Within r2SCAN+rVV10, the face-centered cubic Pb(111)/cubic Cs₂GeF₆(111) interface is found to have a shortest interfacial contact distance of 3.58 angstrom and an interfacial dipole of 0.629 eV.
Within r2SCAN, a (011)-oriented surface of Ag₂MgF₈ in P2₁/c (terminated by F over F (out of AgF), Ag (out of AgF), F and F) is found to have a surface energy σ of 0.31 J/m².
Within r2SCAN, Cs2RbCuF6 in Fm-3m is found to have an E_form of -2.58 eV atom⁻¹.